Calculated properties

HfSc2Se4 in C2/m, no. 12 by r2SCAN => total solar absorptance of an opaque surface 64 %, visible transmittance T_vis at a film thickness of 10 nm 73 %, spectral width of the indefinite-permittivity range 0.00 eV, average imaginary part of the interband relative permittivity (800–2500 nm) 18
SnCa2N2 in Cmce, no. 64 by r2SCAN => total solar absorptance of an opaque surface 69 %, visible transmittance T_vis at a film thickness of 10 nm 74 %, spectral width of the indefinite-permittivity range 1.19 eV, average imaginary part of the interband relative permittivity (800–2500 nm) 1.7
MgCa2SbN in P4/mmm, no. 123 by r2SCAN => total solar absorptance of an opaque surface 70 %, visible transmittance T_vis at a film thickness of 10 nm 58 %, spectral width of the indefinite-permittivity range 0.00 eV, average imaginary part of the interband relative permittivity (800–2500 nm) 3.3
YAsS in Pnma, no. 62 by r2SCAN => total solar absorptance of an opaque surface 55 %, visible transmittance T_vis at a film thickness of 10 nm 37 %, spectral width of the indefinite-permittivity range 0.00 eV, average imaginary part of the interband relative permittivity (800–2500 nm) 20
In2EuAs2 in P63/mmc, no. 194 by r²SCAN+rVV10 => total solar absorptance of an opaque surface 63 %, visible transmittance T_vis at a film thickness of 10 nm 42 %, spectral width of the indefinite-permittivity range 0.00 eV, average imaginary part of the interband relative permittivity (800–2500 nm) 6.9
Sn3Mg5K2 in I4/mmm, no. 139 by r2SCAN => total solar absorptance of an opaque surface 51 %, visible transmittance T_vis at a film thickness of 10 nm 15 %, spectral width of the indefinite-permittivity range 0.10 eV, average imaginary part of the interband relative permittivity (800–2500 nm) 6.2
HSeF in P1, no. 1 by r²SCAN+rVV10 => total solar absorptance of an opaque surface 66 %, spectral width of the indefinite-permittivity range 0.70 eV, average imaginary part of the interband relative permittivity (800–2500 nm) 12
PbAgY in P-62m, no. 189 by r2SCAN => total solar absorptance of an opaque surface 48 %, visible transmittance T_vis at a film thickness of 10 nm 20 %, spectral width of the indefinite-permittivity range 0.00 eV, average imaginary part of the interband relative permittivity (800–2500 nm) 22
SrCdGe in Pnma by r2SCAN => total solar absorptance of an opaque surface 49 %, visible transmittance T_vis at a film thickness of 10 nm 16 %, spectral width of the indefinite-permittivity range 0.00 eV, average imaginary part of the interband relative permittivity (800–2500 nm) 11
CuNaTeSe3 in P21/m, no. 11 by r²SCAN+rVV10 => total solar absorptance of an opaque surface 57 %, visible transmittance T_vis at a film thickness of 10 nm 25 %, spectral width of the indefinite-permittivity range 0.03 eV, average imaginary part of the interband relative permittivity (800–2500 nm) 6.3
ScAg5Se4 in C2/m, no. 12 by r2SCAN => total solar absorptance of an opaque surface 63 %, visible transmittance T_vis at a film thickness of 10 nm 37 %, spectral width of the indefinite-permittivity range 0.00 eV, average imaginary part of the interband relative permittivity (800–2500 nm) 6.2